Computed values

Fe3Sn7 intermetallic (space group No. 229)
functional: DFT-r2SCAN
energy above the hull (EAH): 228 meV atom⁻¹
atomisation energy per atom: 3.45 eV per atom
total DOS at the Fermi energy: 0.62 per eV per atom
Sommerfeld parameter γ from the bare DOS at EF: 14.7 mJ/(mol K²)
theoretical density: 7.90 g/cm^3
spin-orbit-corrected formation energy per atom: 0.230 eV per atom

cerium magnesium palladium silicide (Ce2MgPd3Si4) (space group No. 115)
functional: DFT-r2SCAN
energy above the hull (EAH): 43 meV atom⁻¹
atomisation energy per atom: 4.88 eV per atom
total DOS at the Fermi energy: 0.47 per eV per atom
Sommerfeld parameter γ from the bare DOS at EF: 11.0 mJ/(mol K²)
theoretical density: 6.62 g/cm^3

magnesium cobalt germanide (Mg2CoGe2) (space group No. 12)
functional: DFT-r2SCAN
energy above the hull (EAH): 68 meV atom⁻¹
atomisation energy per atom: 3.37 eV per atom
total DOS at the Fermi energy: 0.35 per eV per atom
Sommerfeld parameter γ from the bare DOS at EF: 4.10 mJ/(mol K²)
theoretical density: 5.02 g/cm^3

Sr2Pt4Ga3Ge (space group P-4m2)
functional: DFT-r2SCAN
energy above the hull (EAH): 4 meV atom⁻¹
atomisation energy per atom: 4.78 eV per atom
total DOS at the Fermi energy: 0.46 per eV per atom
Sommerfeld parameter γ from the bare DOS at EF: 10.8 mJ/(mol K²)
theoretical density: 10.4 g/cm^3
spin-orbit-corrected formation energy per atom: -0.885 eV per atom

K2AcNb2O7 (space group I4/mmm)
functional: DFT-r2SCAN
energy above the hull (EAH): 0.0 meV atom⁻¹
atomisation energy per atom: 6.12 eV per atom
total DOS at the Fermi energy: 0.09 per eV per atom
Sommerfeld parameter γ from the bare DOS at EF: 2.6 mJ/(mol K²)
theoretical density: 5.65 g/cm^3
spin-orbit-corrected formation energy per atom: -2.950 eV per atom

Ca2Ag5Zn12 intermetallic (space group No. 166)
functional: DFT-r2SCAN
energy above the hull (EAH): 36 meV atom⁻¹
atomisation energy per atom: 2.07 eV per atom
total DOS at the Fermi energy: 0.31 per eV per atom
Sommerfeld parameter γ from the bare DOS at EF: 13.9 mJ/(mol K²)
theoretical density: 7.23 g/cm^3

MgZrZn4 intermetallic (space group No. 191)
functional: DFT-r2SCAN
energy above the hull (EAH): 0.0 meV atom⁻¹
atomisation energy per atom: 2.51 eV per atom
total DOS at the Fermi energy: 0.30 per eV per atom
Sommerfeld parameter γ from the bare DOS at EF: 4.26 mJ/(mol K²)
theoretical density: 6.22 g/cm^3

Pd5Al6 (space group Immm)
functional: DFT-r2SCAN
energy above the hull (EAH): 43 meV atom⁻¹
atomisation energy per atom: 4.65 eV per atom
total DOS at the Fermi energy: 0.30 per eV per atom
Sommerfeld parameter γ from the bare DOS at EF: 7.9 mJ/(mol K²)
theoretical density: 7.01 g/cm^3

ScRh8 intermetallic (space group No. 139)
functional: DFT-r2SCAN
energy above the hull (EAH): 99 meV atom⁻¹
atomisation energy per atom: 5.51 eV per atom
total DOS at the Fermi energy: 1.26 per eV per atom
Sommerfeld parameter γ from the bare DOS at EF: 26.64 mJ/(mol K²)
theoretical density: 11.24 g/cm^3

Mn3FeN (space group Cmmm)
functional: DFT-r2SCAN
energy above the hull (EAH): 83 meV atom⁻¹
atomisation energy per atom: 4.05 eV per atom
total DOS at the Fermi energy: 0.50 per eV per atom
Sommerfeld parameter γ from the bare DOS at EF: 5.85 mJ/(mol K²)
theoretical density: 6.45 g/cm^3

La6Pd6P17 (space group I-43m)
functional: DFT-r2SCAN
energy above the hull (EAH): 3 meV atom⁻¹
atomisation energy per atom: 4.69 eV per atom
total DOS at the Fermi energy: 0.22 per eV per atom
Sommerfeld parameter γ from the bare DOS at EF: 15.1 mJ/(mol K²)
theoretical density: 5.77 g/cm^3

silver nickel bromide (Ag2NiBr6) (space group No. 14)
functional: r2SCAN+U+rVV10
energy above the hull (EAH): 46 meV atom⁻¹
total DOS at the Fermi energy: 0.38 per eV per atom
Sommerfeld parameter γ from the bare DOS at EF: 8.10 mJ/(mol K²)
theoretical density: 5.34 g/cm^3

SrNi5Sn2 intermetallic (space group No. 71)
functional: DFT-r2SCAN
energy above the hull (EAH): 193 meV atom⁻¹
atomisation energy per atom: 4.02 eV per atom
total DOS at the Fermi energy: 0.87 per eV per atom
Sommerfeld parameter γ from the bare DOS at EF: 16.48 mJ/(mol K²)
theoretical density: 7.67 g/cm^3
spin-orbit-corrected formation energy per atom: -0.073 eV per atom

HfAu6Zn (space group C2/m)
functional: DFT-r2SCAN
energy above the hull (EAH): 40 meV atom⁻¹
atomisation energy per atom: 3.84 eV per atom
total DOS at the Fermi energy: 0.30 per eV per atom
Sommerfeld parameter γ from the bare DOS at EF: 5.60 mJ/(mol K²)
theoretical density: 17.06 g/cm^3
spin-orbit-corrected formation energy per atom: -0.314 eV per atom

titanium molybdenum carbide (TiMo2C2) (space group No. 15)
functional: DFT-r2SCAN
energy above the hull (EAH): 105 meV atom⁻¹
atomisation energy per atom: 6.64 eV per atom
total DOS at the Fermi energy: 0.42 per eV per atom
Sommerfeld parameter γ from the bare DOS at EF: 4.95 mJ/(mol K²)
theoretical density: 7.49 g/cm^3

strontium palladium copper silicide (Sr2PdCu4Si3) (space group No. 115)
functional: DFT-r2SCAN
energy above the hull (EAH): 114 meV atom⁻¹
atomisation energy per atom: 4.06 eV per atom
total DOS at the Fermi energy: 0.40 per eV per atom
Sommerfeld parameter γ from the bare DOS at EF: 9.3 mJ/(mol K²)
theoretical density: 5.88 g/cm^3